* CuReO₄ (copper(I) perrhenate) (I4̄, tetragonal): r²SCAN cell volume V 270.2 Å³, number of atoms in the cell 12, volume per atom 22.52 Å³
* MnPO₄ (manganese(III) phosphate) (C2/c, monoclinic): r²SCAN+U cell volume V (Z = 12) 835.2 Å³
* Rh₂Cl₂IBr₃ (P1, triclinic): HSE06+D3 cell volume V 214.1 Å³, number of formula units Z 1, volume per atom 26.76 Å³
* CuPt₇ (Fm3̄m, cubic): PET-OMAD-S (machine-learned potential) cell volume V (32 atoms) 466.8 Å³
* MnAl3Ge (Pmm2): r²SCAN cell volume V 325.8 Å³, number of atoms in the cell 20, volume per atom 16.29 Å³
* SnPbCa₂O₆ (Pmm2, orthorhombic): MACE-MPA-0 (machine-learned potential) cell volume V (10 atoms) 158.2 Å³, volume per atom 15.82 Å³
* IrCu2 (Immm): MACE-MPA-0 (machine-learned potential) cell volume V 77.64 Å³, number of formula units Z 2
* InAs (indium arsenide): optB88-vdW cell volume V (Z = 4) 239.8 Å³
* demicheleite-(I) (bismuth sulfoiodide): PBE+D3(BJ) cell volume V 358.3 Å³, number of formula units Z 4
* SnHf₃S₈ (P4̄m2, tetragonal): rev-vdW-DF2 cell volume V (Z = 1) 252.8 Å³
* Ti₂Gd₂O₅Te₂ (I4/mmm, tetragonal): HSE06 cell volume V 412.5 Å³, number of atoms in the cell 22, volume per atom 18.75 Å³
* InAuZr₆ (F4₁32, cubic): r²SCAN cell volume V 1382 Å³, number of atoms in the cell 64
* BeZnSi₂As₄ (I4̄, tetragonal): r²SCAN cell volume V 322.8 Å³, number of formula units Z 2
* USb (uranium antimonide) (Fm3̄m, cubic): rVV10 cell volume V 251.3 Å³, number of formula units Z 4
* Ir₇Ga₅Ba₂₀O₄₄ (Pm, monoclinic): r²SCAN cell volume V (Z = 1) 1221 Å³
* B2O3 (P61): r²SCAN0 cell volume V (Z = 6) 211.5 Å³
* AuMg₅ (R32, rhombohedral): r²SCAN cell volume V (hexagonal axes) 357.2 Å³, number of formula units Z 3
* K2MgH3F (Immm): r²SCAN cell volume V 217.2 Å³, number of formula units Z 2
* K₆F₄BrCl (C2/m, monoclinic): r²SCAN+D3(BJ) cell volume V 575.8 Å³, number of formula units Z 2
* Pt₂La₂H (Amm2, orthorhombic): r²SCAN+rVV10 cell volume V (Z = 2) 202.5 Å³, volume per atom 20.25 Å³
* BiSbTe₂Cl₂ (Pm, monoclinic): optB88-vdW cell volume V (Z = 1) 198.1 Å³, volume per atom 33.01 Å³
* CuLuS₂ (P3m1, trigonal): PET-OMAD-S (machine-learned potential) cell volume V 74.99 Å³, number of formula units Z 1
* Pt₂Ni₅Co₂ (C2/m, monoclinic): r²SCAN cell volume V (Z = 2) 212.9 Å³, volume per atom 11.83 Å³
* Pt2SnBi (Pmmn): PET-OMAD-S (machine-learned potential) cell volume V (8 atoms) 170.2 Å³, volume per atom 21.27 Å³